Q: What does PBEsol give for CdMg$_{2}$S$_{2}$Se in Imm2?
A: The min. optical phonon freq. at Γ (imag. as negative) is 62.82 cm^-1, the ⟨ε$_{∞}$⟩ is 5.011 and the long-wavelength refractive index n$_{∞}$ averaged over polarisation directions is 2.239.

Task: estimate the HSE06 result for CdZn$_{2}$STe$_{2}$ in C222.
Answer: min. optical phonon freq. at Γ (imag. as negative) 27.67 cm^-1

Task: estimate the PET-MAD-S 1.6 (machine-learned potential) result for WIr$_{3}$O$_{8}$ (tungsten iridium oxide) in R$\bar{3}$.
Answer: min. optical phonon freq. at Γ (imag. as negative) 78.41 cm^-1

Task: estimate the PET-OMat-S (machine-learned potential) result for the Y-Pd-Al compound YPd$_{2}$Al$_{3}$ in P6/mmm (ε$_{biax}$ = +1.5% in the (10$\bar{1}$0) plane).
Answer: min. optical phonon freq. at Γ (imag. as negative) 102.3 cm^-1

Task: estimate the PBEsol result for ZrCoGe$_{2}$Si$_{2}$ in R3m.
Answer: min. optical phonon freq. at Γ (imag. as negative) 129.3 cm^-1, basal-plane resistivity due to electron-phonon scattering at 300 K 24.56 μΩ cm, phonon-limited resistivity along the c axis at 300 K 16.12 μΩ cm, electron-phonon interaction constant lambda 0.277 and electronic mean free path at T = 300 K 9.675 nm

Q: What does r2SCAN give for ordered Ge$_{0.5}$Si$_{0.5}$C in P$\bar{4}$m2?
A: The min. optical phonon freq. at Γ (imag. as negative) is 296.3 cm^-1, the directionally averaged lattice thermal conductivity κ$_{L}$ at 300 K is 233.4 W m⁻¹ K⁻¹, the κ$_{L}$ (⊥ c, 300 K) is 254.3 W m⁻¹ K⁻¹, the c-axis component of the lattice thermal conductivity tensor at 300 K is 191.7 W m⁻¹ K⁻¹ and the average lattice thermal conductivity of the isotopically pure crystal at 300 K is 353.1 W m⁻¹ K⁻¹.

Q: What does rVV10 give for TiF (titanium fluoride) in R$\bar{3}$m (ε$_{biax}$ = +2% in the (0001) plane)?
A: The min. optical phonon freq. at Γ (imag. as negative) is 146.9 cm^-1.

Task: estimate the PBEsol result for ordered Hg$_{0.2}$Mg$_{0.8}$S$_{0.2}$Te$_{0.8}$ in R3m.
Answer: min. optical phonon freq. at Γ (imag. as negative) 19.21 cm^-1

Experiment gives unstrained Al2TiO5 (Cmcm) a refractive index of 2.025 (at 589 nm, least principal value).
Q: What does PBEsol give for beta-Al$_{2}$TiO$_{5}$ in Cmcm (uniaxial strain ε = +1.2% along [010])?
A: The min. optical phonon freq. at Γ (imag. as negative) is 163.3 cm^-1, the ⟨ε$_{∞}$⟩ is 4.162 and the long-wavelength refractive index n$_{∞}$ averaged over polarisation directions is 2.040.

Task: estimate the r²SCAN+D3(BJ) result for Mg$_{2}$Al$_{2}$S$_{3}$Te$_{2}$ in P$\bar{3}$m1 (ε$_{biax}$ = -0.8% in the (0001) plane).
Answer: min. optical phonon freq. at Γ (imag. as negative) 32.11 cm^-1

Q: What does r2SCAN give for Al$_{2}$Se$_{2}$Te in I4$_{1}$md (-4.5% strain along [100], no Poisson relaxation)?
A: The min. optical phonon freq. at Γ (imag. as negative) is 54.24 cm^-1, the ⟨ε$_{∞}$⟩ is 5.559 and the long-wavelength refractive index n$_{∞}$ averaged over polarisation directions is 2.358.

Task: estimate the r2SCAN result for Pu$_{2}$O$_{2}$S in P$\bar{3}$m1 (uniaxial strain ε = +0.8% along [0001]).
Answer: min. optical phonon freq. at Γ (imag. as negative) 78.47 cm^-1

Task: estimate the PBEsol result for the Hf-Cu-Ga compound HfCu$_{6}$Ga in P4/mmm.
Answer: min. optical phonon freq. at Γ (imag. as negative) 84.83 cm^-1

Q: What does r2SCAN give for Sc2Zn in Cmcm?
A: The min. optical phonon freq. at Γ (imag. as negative) is 47.82 cm^-1.

Task: estimate the HSE06+D3 result for In2Ga2S3Se in P3m1 (at 3 GPa).
Answer: min. optical phonon freq. at Γ (imag. as negative) 24.90 cm^-1

Task: estimate the r2SCAN result for VNbC2 in P-6m2 (on the lattice of TaNbC2).
Answer: min. optical phonon freq. at Γ (imag. as negative) 237.5 cm^-1, basal-plane resistivity due to electron-phonon scattering at 300 K 52.95 μΩ cm, phonon-limited resistivity along the c axis at 300 K 24.29 μΩ cm, electron-phonon interaction constant lambda 1.153 and electronic mean free path at T = 300 K 2.820 nm